Calculated properties

r2SCANh predicts that monoclinic HfSc₁₅Zn₇TlO₃₂ (space group No. 8) has a formation energy from the elements of -3.17 eV/atom.

r²SCAN gives tetragonal CuAc₂O₄ (space group No. 139) a formation energy from the elements of -2.83 eV/atom.

r2SCAN+rVV10 gives LiTl2CuSe4 (space group I-4) a formation energy from the elements of -0.50 eV/atom.

GGA-PBEsol predicts that orthorhombic Hf₄CN₃ (space group No. 47) has a formation energy from the elements of -1.78 eV/atom.

SCAN gives tetragonal Au₃BaGe (space group No. 107) (remark: doubtful: it includes the strain energy of another functional's geometry) a formation energy from the elements of -0.68 eV/atom.

OFR2 predicts that monoclinic MoVPtS₆ (space group No. 8) (remark: doubtful: it includes the strain energy of another functional's geometry) has a formation energy from the elements of -0.73 eV/atom.

r²SCAN gives Cu8FeCo (space group Cmmm) a formation energy from the elements of 0.05 eV/atom.

r2SCAN+rVV10 gives tetragonal sodium bismuth sulfide (NaBiS₂) (space group No. 92) a formation energy from the elements of -0.88 eV/atom.